DFT results

Al<sub>2</sub>BiSbO<sub>8</sub> [Cmmm] / DFT-LDA / unit cell volume: 250.9 Å³ / number of atoms in the cell: 24
Mg<sub>3</sub>Y<sub>2</sub>P<sub>4</sub> [P-43m] / MACE-MPA-0 (machine-learned potential) / unit cell volume (Z = 1): 237.7 Å³
CaNb2Ru3 [P4/mmm] / HSE / unit cell volume (6 atoms): 102.8 Å³ / volume per atom: 17.13 Å³
zinc-blende SnTe / GGA-PBEsol / unit cell volume (Z = 4): 355.9 Å³ / volume per atom: 44.49 Å³
GeP<sub>3</sub> [R-3m] / r2SCAN+rVV10 / unit cell volume (hexagonal axes): 427.7 Å³ / number of atoms in the cell: 24
In<sub>4</sub>GaSb<sub>5</sub> [I-4] / PET-OMat-S (machine-learned potential) / unit cell volume: 703.1 Å³ / number of formula units Z: 2 / volume per atom: 35.15 Å³
rock-salt CeO / r²SCAN / unit cell volume (8 atoms): 122.6 Å³
Cu<sub>2</sub>Te [P6<sub>3</sub>/mmc] / HSE / unit cell volume (Z = 2): 119.7 Å³